PET-MAD-S 1.6 (machine-learned potential) gives Ca3CuAg2 [P4/mmm] an elastic tensor component C44 of 21.04 GPa, a ν_VRH of 0.315, a v_L (polycrystal) of 3.828 km/s, a polycrystalline transverse sound velocity of 1.990 km/s and a θ_D from elastic constants of 230.1 K. r2SCAN+rVV10 predicts that a-Si-Al-O-N (cation ratio Si:Al = 82:18, N/(N+O) = 0.67) (remark: a learned potential made the glass; this method failed its lab check; its conductivities tend to be low) has an Allen–Feldman thermal conductivity κ_AF at T = 600 K of 1.69 W m⁻¹ K⁻¹. r2SCAN predicts that monoclinic Na7CN2 [C2/m] has a heat of formation of -0.28 eV/atom. r2SCAN+rVV10 gives tetragonal Ag2HgGeTe4 [I-42m] a V/N of 31.6 Å³ per atom. r2SCAN+rVV10 gives tetragonal DyAgTe2 [P-42_1m] a V_zz(Ag) of 4.35 ×10²¹ V/m², a quadrupole asymmetry parameter for silver of 0.00, a V_zz(Te) of 12.8 ×10²¹ V/m² and a quadrupole asymmetry parameter for tellurium of 0.89. PBEsol predicts that cubic FeNi7 [Fm-3m] has a lowest zone-center optical phonon frequency (negative if imaginary) of 144.8 cm⁻¹. r2SCAN predicts that orthorhombic SmNiSi2 [Cmcm] has a Sm 5d electron count per atom (filled states) of 2.4, a band center ε_5d − E_F of occupied Sm states of -2.83 eV, a Ni 3d electron count per atom (filled states) of 8.9, a band center ε_3d − E_F of occupied Ni states of -2.57 eV, a Si 3p electron count per atom (filled states) of 2.9 and a band center ε_3p − E_F of occupied Si states of -3.58 eV. PBEsol+DMFT predicts that tetragonal CaRuC [P4/nmm] (at 4.5 GPa) has a largest paramagnetic-state d-shell local moment at long times of 0.039 μB, a largest equal-time local magnetic moment of any d shell of 1.486 μB and a m*/m_band of 1.050.